When CaMg<sub>14</sub>NiO<sub>16</sub> in P4/mmm is calculated with r2SCAN+U, the total magnetic moment per atom is 0.0 μB per atom.
When CrFeCoPb in F-43m is calculated with PET-OMat-S (machine-learned potential), the wavenumber of the lowest-lying optical phonon at the Brillouin zone centre (negative if imaginary) is 170.1 1/cm.
When Cs2LiCr3F12 in R-3m is calculated with r2SCAN+U, the electron effective mass m* is 3.90 mₑ.
We ran DFT (PBEsol) on Ti<sub>2</sub>HfN<sub>3</sub> in Immm and found that its K<sub>0</sub> is 284 GPa.
We ran r2SCAN+rVV10 on BaTh₂S₅ in P2₁/c and found that its main component V<sub>zz</sub> of the EFG tensor at Ba is 7.64 ×10²¹ V/m², its η of the EFG at Ba is 0.23, its Ba quadrupolar coupling constant C<sub>Q</sub> (absolute value) is 43.6 MHz and its maximum barium nuclear quadrupole resonance (NQR) frequency is 22.0 MHz.
We ran r2SCAN+rVV10 shifted to the HSE06 gap on HgAs in R-3m and found that its RI at 589 nm (polarization ⊥ c) is 4.90 and its index of refraction along c at a wavelength of 589 nm is 5.46.
When Mg<sub>13</sub>Fe in C2/m is calculated with r2SCAN meta-GGA, the g(E<sub>F</sub>) is 0.40 per eV per atom.
When Ti<sub>3</sub>Se<sub>5</sub> in C2/c (under uniaxial strain of +3.6% in the [010] direction) is calculated with r2SCAN meta-GGA, the N(E) within ~0.4 eV of E<sub>F</sub> is 0.698 states/eV per atom, the energy difference ΔE with respect to the unstrained lattice is 8.027 meV atom⁻¹ and the σ<sub>uniaxial</sub> (tensile > 0) is 3.576 GPa.
When CB electrons in Y<sub>3</sub>ScO<sub>6</sub> in R-3 is calculated with r2SCAN+SOC, the maximum S²σ/τ at room temperature is 7.6 ×10¹⁰ W/(m K² s), the maximum S²σ/τ at 600 K is 16 ×10¹⁰ W/(m K² s) and the maximum S²σ/τ at 900 K is 22 ×10¹⁰ W/(m K² s).
We ran r2SCAN meta-GGA on KNaCu<sub>2</sub>Br<sub>4</sub> in I222 and found that its static dielectric constant ε<sub>0</sub> is 6.
We ran r2SCAN meta-GGA on Sc<sub>6</sub>Sb<sub>5</sub>Se in C2/m and found that its second-order elastic constant C<sub>44</sub> is 56.7 GPa, its second-order elastic constant C<sub>55</sub> is 56.6 GPa, its second-order elastic constant C<sub>66</sub> is 44.8 GPa, its second-order elastic constant C<sub>15</sub> is -16.6 GPa, its second-order elastic constant C<sub>25</sub> is 17.3 GPa and its second-order elastic constant C<sub>35</sub> is 0.5 GPa.
We ran r2SCAN+rVV10 on MgZrSb<sub>2</sub> in P-3m1 and found that its ε<sub>2</sub>^inter(0.5 eV) is 16, its ε<sub>2</sub>^inter(0.75 eV) is 22, its ε<sub>2</sub>^inter(1 eV) is 27, its ε<sub>2</sub>^inter(1.25 eV) is 25, its ε<sub>2</sub>^inter(1.5 eV) is 15 and its ε<sub>2</sub>^inter(2 eV) is 9.2.